Computed values

CsNaTcCl6 [P-31c] | r2SCAN+rVV10 | cell volume V (18 atoms) 587.9 Å³
Bi2HgO2Br2 [I4/mmm] | r2SCAN+rVV10 | unit-cell volume 323.5 Å³ | number of atoms in the cell 14
Cr2N [I41/amd] | PET-OMat-S (machine-learned potential) | conventional cell volume (Z = 4) 116.9 Å³
TiCoSi [P-62m] | PBEsol | volume of the unit cell (Z = 3) 113.6 Å³ | volume per atom 12.62 Å³
In2Sn2S5 [C2/m] | r2SCAN+rVV10 | unit cell volume 811.8 Å³ | number of atoms in the cell 36
CaAu2 [I4/mmm] | PBE | cell volume 131.7 Å³ | number of atoms in the cell 6 | volume per atom 21.95 Å³
La4IrO7 [C2/m] | r²SCAN | volume of the unit cell (24 atoms) 372.7 Å³
Y2PS [P4/mmm] | revTPSS | unit cell volume 87.03 Å³ | number of atoms in the cell 4
In2NbMoS4 [Pmm2] | vdW-DF3-opt2 | unit-cell volume 164.2 Å³ | number of atoms in the cell 8
Ag2Al2SeS3 [C2] | PBEsol | volume of the conventional unit cell 343.2 Å³ | number of formula units Z 2
Na3LiH4Te4 [P1] | PBEsol | unit-cell volume 333.3 Å³ | number of formula units Z 1
hexagonal ZnTe [P63mc] | PET-MAD-S 1.6 (machine-learned potential) | conventional cell volume (Z = 2) 114.1 Å³
PbBrI [R3m] | LDA | volume of the unit cell (hexagonal axes, 9 atoms) 323.3 Å³
Lu2S3 [C2/m] | r2SCAN+D4 | cell volume V 1192 Å³ | number of atoms in the cell 50 | volume per atom 23.84 Å³
AcGaAs2 [Pnma] | HSE06 | unit cell volume 433.0 Å³ | number of atoms in the cell 16
LaLuO3 [P3m1] | SCAN | cell volume 71.50 Å³ | number of atoms in the cell 5 | volume per atom 14.30 Å³
La3LuSe6 [Pnnm] | vdW-DF3-opt2 | volume of the conventional unit cell (Z = 4) 1071 Å³
BaZnCu2P2 [P-3m1] | SevenNet-0 (machine-learned potential) | conventional cell volume (6 atoms) 109.5 Å³
Sr2CdAl7 [P-4m2] | PBEsol | volume of the conventional unit cell 221.3 Å³ | number of formula units Z 1
Ga4Al3Sb7 [R3m] | PBEsol | volume of the unit cell (hexagonal axes, Z = 3) 1214 Å³
CsScMnBr6 [P312] | PBEsol | unit-cell volume 327.4 Å³ | number of formula units Z 1
V7Ag [I4/mmm] | PET-OMAD-S (machine-learned potential) | unit-cell volume (Z = 2) 214.1 Å³
Ti2SiGe [C2/m] | PBEsol | volume of the conventional unit cell 119.3 Å³ | number of formula units Z 2 | volume per atom 14.91 Å³
NaAlS2 [I-42d] | HSE06 | unit cell volume 364.6 Å³ | number of atoms in the cell 16
YRh2AlGa [Fmm2] | HSE06 | conventional cell volume 353.4 Å³ | number of atoms in the cell 20
Mg2PdO4 [Imma] | r²SCAN | cell volume 305.2 Å³ | number of atoms in the cell 28
LiW2O4IBr4 [P-1] | r2SCAN+rVV10 | cell volume (Z = 4) 1094 Å³ | volume per atom 22.80 Å³
rock-salt GeTe | OFR2 | unit cell volume 206.1 Å³ | number of atoms in the cell 8 | volume per atom 25.76 Å³
LuNi4Al [F-43m] | HSE12s | volume of the unit cell 315.2 Å³ | number of atoms in the cell 24
CsFeUO5 [P-3m1] | PBEsol | cell volume 285.9 Å³ | number of atoms in the cell 16
Li3Bi2ScS6 [P-3m1] | r²SCAN | unit-cell volume (Z = 1) 243.2 Å³
Cs2NaNiO4 [P21/m] | r2SCAN+rVV10 | cell volume 298.9 Å³ | number of formula units Z 2